DFT results

- GdSbO4 (No. 14): DFT-r2SCAN b-axis hole effective mass 6.2 m_0, hole effective mass at 8° from the c* axis 16 m_0, hole band mass in a direction inclined at 8° to [100] 22 m_0
- C18H16CoN6O2S2 (No. 2): r2SCAN+rVV10 effective mass of holes in the [111] direction 3.5 m_0, hole band mass in a direction inclined at 16° to [100] 48 m_0